Calculated properties

Within PET-OMAD-S (machine-learned potential), tetragonal ZnAu₂Mg₃ in P4/mmm, no. 123 is found to have a volume of the unit cell of 103.1 Å³ and a number of formula units Z of 1.